compound, symmetry, system, method, result
LaHgGe, #12, -, r2SCAN, formation energy relative to the convex hull 0.0 meV atom⁻¹; energy of cohesion 3.47 eV per atom; electronic DOS g(E_F) 0.47 per eV per atom; Sommerfeld parameter γ from the bare DOS at E_F 3.33 mJ/(mol K²); density ρ 8.79 g/cm3; energy of formation including the spin-orbit interaction -0.740 eV per atom
Cu6Pd2BiSb, #187, lattice fixed to that of Cu6In2BiSb, PBEsol+DMFT, Sommerfeld coefficient γ 9.58 mJ/(mol K²)
FeRh6Ir, #225, -, r2SCAN, formation energy relative to the convex hull 0.0 meV atom⁻¹; energy of cohesion 5.64 eV per atom; electronic DOS g(E_F) 0.86 per eV per atom; Sommerfeld parameter γ from the bare DOS at E_F 16.24 mJ/(mol K²); density ρ 13.15 g/cm3; energy of formation including the spin-orbit interaction -0.090 eV per atom
La5Ge2Se2, #64, -, r2SCAN+rVV10, formation energy relative to the convex hull 102 meV atom⁻¹; energy of cohesion 5.29 eV per atom; electronic DOS g(E_F) 0.60 per eV per atom; Sommerfeld parameter γ from the bare DOS at E_F 12.78 mJ/(mol K²); density ρ 6.60 g/cm3
RhPtAuIn, #47, -, r2SCAN, formation energy relative to the convex hull 54 meV atom⁻¹; energy of cohesion 4.51 eV per atom; electronic DOS g(E_F) 0.82 per eV per atom; Sommerfeld parameter γ from the bare DOS at E_F 7.76 mJ/(mol K²); density ρ 15.44 g/cm3; energy of formation including the spin-orbit interaction -0.276 eV per atom
Pt15AlSn4, #123, -, r2SCAN, formation energy relative to the convex hull 0.0 meV atom⁻¹; energy of cohesion 5.55 eV per atom; electronic DOS g(E_F) 0.31 per eV per atom; Sommerfeld parameter γ from the bare DOS at E_F 14.8 mJ/(mol K²); density ρ 17.8 g/cm3; energy of formation including the spin-orbit interaction -0.425 eV per atom
Zn2Co3O8, P-1, -, r2SCAN+U, lattice vibrational entropy at 50 K 9 J/(mol K); lattice vibrational entropy at 100 K 40 J/(mol K); lattice vibrational entropy at 200 K 124 J/(mol K); lattice vibrational entropy at 298 K 203 J/(mol K); lattice vibrational entropy at 600 K 390 J/(mol K); lattice vibrational entropy at 1000 K 546 J/(mol K)
TiZnIn2, #123, -, PBEsol+DMFT, Sommerfeld coefficient γ 3.808 mJ/(mol K²)